Simulation summary

Within r2SCAN+rVV10, a two-dimensional crystal of cobalt nickel telluride Co2NiTe6 in P-31m (1 ML) is found to have an energy of cleavage of 0.7 J m⁻².